First-principles data

| crystal | space group | functional | electron effective mass [m_e] |
|---|---|---|---|
| orthorhombic C6H4CrErNO6 | P212121 | r²SCAN+rVV10 | 13.00 |